Calculated properties

MnInSn (space group I4mm) by DFT (r2SCAN) → lowest zone-centre optic mode frequency (negative when imaginary) 40.99 cm-1
CaNiVO(PO₄)₂ (space group Pnma) by r2SCAN+U → energy above hull (E_hull) 0.0 meV per atom, density ρ 3.56 g/cc
C₄O₆ (space group P2₁/c), at 8 GPa by HSE06+D3(BJ) → volume 9 Å^3/atom
Ca₄H₆BrCl (space group C2/m) by DFT (PBEsol) (remark: doubtful: it relaxed to a cell whose proportions differ from the given one's by over 8%) → average high-frequency dielectric constant 5.066, mean long-wavelength refractive index 2.251
LiTlCeSe₃ (space group P2₁/m) by r2SCAN+rVV10 → calculated band-gap energy 0.8 eV
ordered BeGe₀.₅Si₀.₅As₂ (space group I-4) by r2SCAN+SOC (remark: The undoped crystal's own electrons and holes change the coefficient by 10 μV/K or more up to 10¹⁸ per cm³ at 900 K, and the second set's often at heavier doping and lower temperature too. Those values hang on the gap, and on giving electrons and holes the same relaxation time. r2SCAN usually makes a gap too narrow. HSE06 gives these bands a gap of 1.15 eV) → σ/τ (undoped, 600 K) 0.0017 ×10¹⁸ per Ω m s, σ/τ (undoped, 900 K) 0.042 ×10¹⁸ per Ω m s
La3RuPd (space group P-1) by DFT (r2SCAN) → mean Bader atomic volume of lanthanum 28.2 Å³, mean Bader atomic volume of ruthenium 28.1 Å³, mean Bader atomic volume of palladium 30.4 Å³
Cu₂HgSiSeS₂Te (space group Cm), -1.5% strain along the [100] axis, no transverse cell relaxation by DFT (PBEsol) → calculated direct band gap 0.325 eV